Zr2NiAl8 (space group P4/mmm) by r²SCAN -> convex hull distance ΔE_hull 19 meV atom⁻¹, cohesive energy (E_coh) 4.58 eV per atom, DOS at the Fermi level 0.38 per eV per atom, bare Sommerfeld coefficient 9.9 mJ/(mol K²), density 4.20 g/cm³
Pd3Cd (space group Pm-3m) by PBEsol+DMFT -> electronic specific heat coefficient 6.552 mJ/(mol K²)
VMoS2Te2 (space group Cm) by PBEsol+DMFT -> electronic specific heat coefficient 25.266 mJ/(mol K²)
GdPt3 (space group Pm-3m) by r²SCAN -> convex hull distance ΔE_hull 0.0 meV atom⁻¹, cohesive energy (E_coh) 6.27 eV per atom, DOS at the Fermi level 0.69 per eV per atom, bare Sommerfeld coefficient 6.52 mJ/(mol K²), density 17.64 g/cm³, formation energy with SOC -0.954 eV per atom
Cu10Sn3 with 2 of 20 Cu atoms replaced by Au and 3 of 6 Sn atoms by Zn by r²SCAN (remark: it fails the test of stability) -> volumetric change from elements to compound -4.08 %, enthalpy of formation -0.0258 eV/atom, energy relative to the lowest-energy decomposition products 0.034 eV/atom
SrYAuSi3 (space group Fmmm) by r²SCAN -> convex hull distance ΔE_hull 50 meV atom⁻¹, cohesive energy (E_coh) 4.61 eV per atom, DOS at the Fermi level 0.37 per eV per atom, bare Sommerfeld coefficient 5.22 mJ/(mol K²), density 5.87 g/cm³, formation energy with SOC -0.735 eV per atom
VFe5S8 (space group Pm) by PBEsol+DMFT -> electronic specific heat coefficient 36.06 mJ/(mol K²)
Nb2PtSe2S4 (space group C2/m) by r2SCAN+rVV10 -> convex hull distance ΔE_hull 38 meV atom⁻¹, cohesive energy (E_coh) 5.08 eV per atom, DOS at the Fermi level 0.13 per eV per atom, bare Sommerfeld coefficient 2.70 mJ/(mol K²), density 6.07 g/cm³, formation energy with SOC -0.922 eV per atom
V2Mn3Al (space group P-3m1), double counting: fixed, bands: pbesol, kelvin: 600 by PBEsol+DMFT at 600 K with a fixed double counting -> smaller of the magnetic-ion shares of the valence and conduction band edge states in DMFT, taken as 0 when no gap exists or a wide band sets it 0.00 %, electronic heat capacity coefficient by DMFT 18 mJ/(mol K²)
Mo4FeB3 (space group I4/mcm) by r²SCAN -> convex hull distance ΔE_hull 24 meV atom⁻¹, cohesive energy (E_coh) 6.11 eV per atom, DOS at the Fermi level 0.47 per eV per atom, bare Sommerfeld coefficient 8.80 mJ/(mol K²), density 8.80 g/cm³
PtCo2Ni2Al5 (space group R3m) by PBEsol+DMFT -> electronic specific heat coefficient 24.45 mJ/(mol K²)
Fe3V5O16 (space group P2) by r2SCAN+U -> convex hull distance ΔE_hull 34 meV atom⁻¹, DOS at the Fermi level 0.011 per eV per atom, bare Sommerfeld coefficient 0.7 mJ/(mol K²), density 4.74 g/cm³
(Ta2O5)0.83(Bi2O3)0.17 glass by r2SCAN+rVV10 (remark: a learned potential made the glass) -> vibrational entropy (300 K) 2.60 k_B per atom, zero point energy EZP 68.8 meV atom⁻¹
TaNi4Al3 (space group R-3m) by r2SCAN, quasi-harmonic to first order, at constant pressure, with the electrons' part, if any -> CP (r²SCAN, T = 300 K) 188.8 J/(mol K)
Ba4FeOs2O12 (space group R-3m) by r²SCAN -> convex hull distance ΔE_hull 0.0 meV atom⁻¹, cohesive energy (E_coh) 5.51 eV per atom, DOS at the Fermi level 0.39 per eV per atom, bare Sommerfeld coefficient 17.7 mJ/(mol K²), density 7.57 g/cm³, formation energy with SOC -2.186 eV per atom
Co2PtNi (space group P4/mmm), (001) biaxial strain, ε = -2.4% by PBEsol+DMFT -> electronic specific heat coefficient 93.64 mJ/(mol K²)
Ta2WRu (space group Fm-3m) by PBEsol+DMFT -> electronic specific heat coefficient 2.880 mJ/(mol K²)
MnTe2 (space group Pnnm) by r²SCAN -> convex hull distance ΔE_hull 26 meV atom⁻¹, cohesive energy (E_coh) 2.97 eV per atom, DOS at the Fermi level 0.15 per eV per atom, bare Sommerfeld coefficient 1.05 mJ/(mol K²), density 6.02 g/cm³, formation energy with SOC -0.372 eV per atom [experimental value: MnTe2 (Pa-3): density 6.15 g/cm³ (from lattice constant), formation enthalpy -125.6 kJ/mol]
Ag4Se2S (space group C2/m) by r²SCAN -> convex hull distance ΔE_hull 64 meV atom⁻¹, cohesive energy (E_coh) 2.84 eV per atom, DOS at the Fermi level 0.15 per eV per atom, bare Sommerfeld coefficient 2.52 mJ/(mol K²), density 7.06 g/cm³
FePd13 (space group C2/m) by r²SCAN -> convex hull distance ΔE_hull 100 meV atom⁻¹, cohesive energy (E_coh) 4.11 eV per atom, DOS at the Fermi level 1.00 per eV per atom, bare Sommerfeld coefficient 33.2 mJ/(mol K²), density 11.23 g/cm³
LuPt2Ni (space group P4/mmm) by PBEsol+DMFT -> electronic specific heat coefficient 19.588 mJ/(mol K²)
Zn3BeSi2O8 (space group R3) by first-order quasi-harmonic phonons in HSE06 (with r2SCAN's k-mesh correction) -> coefficient of linear thermal expansion αL at 300 K, averaged over directions (HSE06 hybrid functional) 2.2 ppm/°C, HSE06 average coefficient of linear thermal expansion between 300 and 1000 K 3.9 ppm/°C, mode-averaged Gruneisen parameter ⟨γ⟩ from HSE06 at T = 300 K 0.38, HSE06 thermal pressure coefficient at 300 K 0.90 MPa/K, Reuss bound on the bulk modulus at 300 K calculated with the HSE06 hybrid functional 139.6 GPa, HSE06 isobaric heat capacity at 300 K 234 J/(mol K)
HfFeSb (space group F-43m) by r²SCAN -> convex hull distance ΔE_hull 82 meV atom⁻¹, cohesive energy (E_coh) 4.86 eV per atom, DOS at the Fermi level 0.39 per eV per atom, bare Sommerfeld coefficient 2.76 mJ/(mol K²), density 10.3 g/cm³, formation energy with SOC -0.331 eV per atom
Al3Ga (space group Pm-3m) by PBEsol -> lowest zone-centre optic mode frequency (negative when imaginary) 125.8 cm⁻¹, mean coefficient of linear thermal expansion at T = 300 K 23.70 ppm/°C, Grüneisen parameter at 300 K 2.222, heat capacity at 300 K under constant pressure 99.08 J/(mol K), S(298.15 K) 130.32 J/(mol K)